Calculated properties

crystal; symmetry; method; remark; energy difference ΔE with respect to the Pa3̄ phase [meV per atom]
rutile germanium dioxide; #136; HISS; doubtful: it includes the strain energy of another functional's geometry; -261.8